Simulation summary

Compound & Symmetry & Method & Result \\
\hline
FrSbCl6 & C2/c & r²SCAN+rVV10 & closest Sb–Cl contact distance 2.39 Å; closest Fr–Cl contact distance 3.62 Å \\
RbCH4 & Pnma & r²SCAN+rVV10 & closest C–H contact distance 1.09 Å; closest Rb–C contact distance 3.53 Å \\
Ba₂Au₄InGa₃ & P4̄m2, tetragonal & r²SCAN & closest Au–Ga contact distance 2.61 Å; closest Au–In contact distance 2.78 Å; closest Ba–Au contact distance 3.50 Å \\
Y₂Pd₂Bi & P4/mbm, tetragonal & r²SCAN & NN Pd–Pd separation 2.75 Å; closest Y–Pd contact distance 2.93 Å; closest Pd–Bi contact distance 3.10 Å \\
Bi₃InO₇ & C222₁, orthorhombic & r²SCAN & closest In–O contact distance 2.15 Å; closest Bi–O contact distance 2.16 Å \\
Cs3CeBi2S6 & C2/m & r²SCAN+rVV10 & closest Bi–S contact distance 2.85 Å; closest Ce–S contact distance 2.88 Å; closest Cs–S contact distance 3.46 Å \\
C₁₈H₁₃BrN₂O & P1̄, triclinic & r²SCAN+rVV10 & closest H–N contact distance 1.01 Å; closest C–H contact distance 1.08 Å; closest C–N contact distance 1.16 Å; closest C–O contact distance 1.34 Å; NN C–C separation 1.36 Å; closest C–Br contact distance 1.90 Å \\
MgTaPd₆ & P4/mmm, tetragonal & r²SCAN & NN Pd–Pd separation 2.73 Å; closest Ta–Pd contact distance 2.74 Å; closest Mg–Pd contact distance 2.79 Å \\
Ti₃CrCo₂ & P4/mmm, tetragonal & r²SCAN & closest Ti–Co contact distance 2.57 Å; closest Ti–Cr contact distance 2.63 Å \\
Mg₃RhAg₂ & P4/mmm, tetragonal & r²SCAN & closest Mg–Rh contact distance 2.68 Å; closest Mg–Ag contact distance 2.86 Å \\
Pd₂AuSe₃ & P3̄m1, trigonal & r²SCAN & closest Pd–Se contact distance 2.45 Å; closest Pd–Au contact distance 2.80 Å \\
SrThN₂ & R3̄m, rhombohedral & r²SCAN & closest Th–N contact distance 2.50 Å; closest Sr–N contact distance 2.78 Å \\